When interstitial arsenic diffusion in 4H-silicon carbide [P6₃mc] (charge state +3) is calculated with HSE, the (0 0 1) in-plane migration barrier is 2.10 eV.
We ran r2SCAN on a learned potential's paths on silicon vacancy diffusion in MgSi₂ [R-3m] (path: the easiest) and found that its E_mig is 0.27 eV.
We ran r²SCAN on Mg migration by the interstitial mechanism in InGaAs2 (ordered zinc-blende, charge +2) and found that its activation energy for migration in the (0 0 1) plane is 0.87 eV.
When interstitial zinc diffusion in rock salt magnesium oxide (charge state +2) is calculated with RPA+ on HSE06's orbitals (remark: this method missed its lab check), the 3D migration barrier is 0.92 eV.
We ran HSE on Va_Sc-mediated Hf_Sc diffusion in bixbyite scandium oxide [Ia-3] (charge state -2) and found that its 3D migration barrier is 3.28 eV and its maximum E_saddle among steps that move the dopant is 3.29 eV.
When interstitial silver diffusion in bixbyite yttrium oxide (charge state +1) is calculated with r²SCAN (remark: this method missed its lab check), the 3D migration barrier is 0.47 eV.
When interstitial iron diffusion in corundum alumina (charge state +3, unpaired electrons: 1) is calculated with RPA+ on r2SCAN's orbitals (remark: 1 of the search's elastic bands or relaxations gave no result, which could hide a lower path; If the spin changes on the way, to 3 unpaired electrons, the barrier in r2SCAN in the smaller cell could be as low as 3.35 eV; If the spin changes on the way, to 5 unpaired electrons, the barrier in r2SCAN could be as low as 2.87 eV; In HSE06 the form with 5 unpaired electrons is 0.38 eV lower, and its own barrier is 2.80 eV; this method missed its lab check), the ΔEm ([0 0 1] direction) is 3.83 eV.
When interstitial carbon diffusion in rutile titanium dioxide [P4₂/mnm] (charge state +4) is calculated with r²SCAN, the barrier to migration in the [0 0 1] direction is 0.85 eV and the migration barrier ΔEm in all three dimensions (upper limit) is 1.96 eV.